Simulation summary

With r2SCAN meta-GGA, we obtain for Fe4Rh5 (P4/mmm) a cell volume of 243.7 Å³ and a number of atoms in the cell of 18. Calculations on Rb<sub>2</sub>PtSe<sub>2</sub> (No. 71) with r²SCAN+rVV10 yield a cell volume of 287.8 Å³, a number of atoms in the cell of 10 and a volume per atom of 28.78 Å³. With r2SCAN meta-GGA, we obtain for Ag7In3 (C2/m) a cell volume of 373.2 Å³, a number of formula units Z of 2 and a volume per atom of 18.66 Å³. With DFT (PBEsol), we obtain for Ba2ZrSnO6 (P4/mmm) a cell volume (Z = 1) of 143.1 Å³. Calculations on Li<sub>3</sub>Cu<sub>7</sub>P<sub>4</sub> (No. 12) with r2SCAN meta-GGA yield a cell volume of 373.8 Å³, a number of formula units Z of 2 and a volume per atom of 13.35 Å³. With DFT (PBEsol), we obtain for ZrW2MoSi4 (C2/m) a cell volume (Z = 2) of 246.0 Å³. With PET-MAD-S 1.6 (machine-learned potential), we obtain for BaMg2Bi2 (P-3m1) a cell volume (5 atoms) of 173.0 Å³. With r²SCAN+rVV10, we obtain for K<sub>2</sub>Zn<sub>2</sub>Se<sub>3</sub> (No. 15) a cell volume (56 atoms) of 1471 Å³. With r2SCAN meta-GGA, we obtain for Ni<sub>3</sub>Al (No. 225) a cell volume of 176.0 Å³, a number of formula units Z of 4 and a volume per atom of 11.00 Å³. With r2SCAN meta-GGA, we obtain for Ba<sub>2</sub>CoH<sub>5</sub> (No. 107) a cell volume of 244.3 Å³ and a number of atoms in the cell of 16. Calculations on ErTmO<sub>2</sub>(CN<sub>2</sub>) (No. 156) with r2SCAN meta-GGA yield a cell volume (Z = 1) of 93.03 Å³. Calculations on TbYIn<sub>2</sub>Al<sub>4</sub> (No. 123) with r2SCAN meta-GGA yield a cell volume of 166.5 Å³, a number of formula units Z of 1 and a volume per atom of 20.81 Å³.